Simulation summary

With r2SCAN, we obtain for orthorhombic Ga$_5$Ni$_2$La (space group Immm, orthorhombic) a perceptual lightness L* of 79, an a* of 1, a CIELAB yellow-blue coordinate b* of 5 and a C*$_{ab}$ of 5.
Calculations on orthorhombic In$_7$Cu$_5$Y (space group Imm2, orthorhombic) with r2SCAN yield a perceptual lightness L* of 87, an a* of 0.00, a CIELAB yellow-blue coordinate b* of 0.00 and a C*$_{ab}$ of 1.
With r2SCAN, we obtain for Ni2Sb3Te (space group Pm) a perceptual lightness L* of 82, an a* of 0.00, a CIELAB yellow-blue coordinate b* of 0.00 and a C*$_{ab}$ of 1.
With r2SCAN+rVV10, we obtain for Sr2Au2Bi (space group Immm) a perceptual lightness L* of 79, an a* of -5, a CIELAB yellow-blue coordinate b* of 2 and a C*$_{ab}$ of 6.
With r2SCAN, we obtain for ZrVRu (space group Imma) a perceptual lightness L* of 83, an a* of 0.00, a CIELAB yellow-blue coordinate b* of 1 and a C*$_{ab}$ of 1.
With r2SCAN, we obtain for tetragonal CrW$_3$Ta$_4$ (space group P4/mmm, tetragonal) a perceptual lightness L* of 76, an a* of 3, a CIELAB yellow-blue coordinate b* of -1 and a C*$_{ab}$ of 3.
With r2SCAN, we obtain for cubic TaPdBa$_2$O$_6$ (space group Fm$\bar{3}$m, cubic) a perceptual lightness L* of 46, an a* of -6, a CIELAB yellow-blue coordinate b* of -4 and a C*$_{ab}$ of 7.
Calculations on Ba2CuP2 (space group C2/m) with r2SCAN+rVV10 yield a perceptual lightness L* of 66, an a* of 2, a CIELAB yellow-blue coordinate b* of -3 and a C*$_{ab}$ of 4.
Calculations on tetragonal CuPtCaGe$_2$ (space group I$\bar{4}$m2, tetragonal) with r2SCAN yield a perceptual lightness L* of 70, an a* of 13, a CIELAB yellow-blue coordinate b* of 4 and a C*$_{ab}$ of 14.
Calculations on AgSn5As4 (space group I4/mmm) with r2SCAN yield a perceptual lightness L* of 89, an a* of -1, a CIELAB yellow-blue coordinate b* of -2 and a C*$_{ab}$ of 2.
With r2SCAN, we obtain for rhombohedral PtPd$_2$Mg$_4$ (space group R$\bar{3}$m, rhombohedral) a perceptual lightness L* of 84, an a* of 1, a CIELAB yellow-blue coordinate b* of 4 and a C*$_{ab}$ of 4.
Calculations on tetragonal Bi$_2$NiLa$_4$ (space group I4/mmm, tetragonal) with r2SCAN+rVV10 yield a perceptual lightness L* of 71, an a* of -2, a CIELAB yellow-blue coordinate b* of 1 and a C*$_{ab}$ of 2.
With r2SCAN, we obtain for monoclinic Mo$_3$WNbTa (space group P2$_1$/m, monoclinic) a perceptual lightness L* of 81, an a* of 2, a CIELAB yellow-blue coordinate b* of 0.00 and a C*$_{ab}$ of 2.
With r2SCAN, we obtain for cubic GaZnScLa (space group F$\bar{4}$3m, cubic) a perceptual lightness L* of 79, an a* of 3, a CIELAB yellow-blue coordinate b* of 1 and a C*$_{ab}$ of 4.
Calculations on tetragonal Ga$_2$AuPd$_2$ (space group P4/mbm, tetragonal) with r2SCAN yield a perceptual lightness L* of 78, an a* of -1, a CIELAB yellow-blue coordinate b* of -2 and a C*$_{ab}$ of 2.
With r2SCAN+rVV10, we obtain for monoclinic PtLa$_6$Se$_5$ (space group C2/m, monoclinic) a perceptual lightness L* of 49, an a* of 22, a CIELAB yellow-blue coordinate b* of -5 and a C*$_{ab}$ of 22.
With r2SCAN, we obtain for orthorhombic Ru$_4$TiHf$_3$ (space group Pmmm, orthorhombic) a perceptual lightness L* of 78, an a* of 1, a CIELAB yellow-blue coordinate b* of 2 and a C*$_{ab}$ of 2.
Calculations on Cs2Hg2SnCl4 (space group I4/mmm) with r2SCAN+rVV10 yield a perceptual lightness L* of 65, an a* of 12, a CIELAB yellow-blue coordinate b* of 25 and a C*$_{ab}$ of 27.
With r2SCAN, we obtain for trigonal Pt$_2$SbAs (space group P3m1, trigonal) a perceptual lightness L* of 84, an a* of -5, a CIELAB yellow-blue coordinate b* of 2 and a C*$_{ab}$ of 5.
Calculations on monoclinic Au$_8$Ag$_3$Cu$_2$ (space group P2/m, monoclinic) with r2SCAN yield a perceptual lightness L* of 86, an a* of 5, a CIELAB yellow-blue coordinate b* of 14 and a C*$_{ab}$ of 15.
With r2SCAN, we obtain for tetragonal Al$_4$Ag$_8$Ca (space group I4/mmm, tetragonal) a perceptual lightness L* of 85, an a* of 2, a CIELAB yellow-blue coordinate b* of 1 and a C*$_{ab}$ of 3.
Calculations on cubic SnWNb$_6$ (space group Pm$\bar{3}$, cubic) with r2SCAN yield a perceptual lightness L* of 82, an a* of 0.00, a CIELAB yellow-blue coordinate b* of 2 and a C*$_{ab}$ of 2.
With r2SCAN, we obtain for CaPd4ZnSn2 (space group R-3m) a perceptual lightness L* of 76, an a* of 12, a CIELAB yellow-blue coordinate b* of 11 and a C*$_{ab}$ of 16.
With r2SCAN, we obtain for tetragonal PtZr$_2$ (space group I4/mcm, tetragonal) a perceptual lightness L* of 80, an a* of 0.00, a CIELAB yellow-blue coordinate b* of 4 and a C*$_{ab}$ of 4.